DFT results

crystal  space group  method  result
La3AuIn3Ge2  P-62m  r2SCAN  cell volume 229.7 Å³; number of formula units Z 1
Co6BSnPb  F-43m  SevenNet-l3i5 (machine-learned potential)  cell volume 444.5 Å³; number of atoms in the cell 36
CaGe4S5  I4/mmm  PET-OMat-S (machine-learned potential)  cell volume (Z = 2) 421.1 Å³
Na2Au  I4/mcm  r2SCAN  cell volume (12 atoms) 298.5 Å³
Sr3SSe2  P-3m1  r2SCAN+D3(BJ)-ATM  cell volume 175.9 Å³; number of atoms in the cell 6
V2S  P4/nmm  vdW-DF3-opt1  cell volume 82.61 Å³; number of formula units Z 2
A15 V3Ir  -  PET-MAD-S 1.6 (machine-learned potential)  cell volume 107.4 Å³; number of formula units Z 2
ScTi4In5  P4/mmm  MACE-MPA-0 (machine-learned potential)  cell volume (10 atoms) 197.0 Å³
BaYZn2Ge2  P63/mmc  r2SCAN  cell volume (12 atoms) 283.4 Å³
BeHgSiSe4  I-4  PET-OMAD-S (machine-learned potential)  cell volume (14 atoms) 319.3 Å³
YMnGe2  Cmmm  r2SCAN  cell volume (Z = 12) 914.4 Å³
TiAu4  I4/m  EAM (force field)  cell volume (10 atoms) 174.1 Å³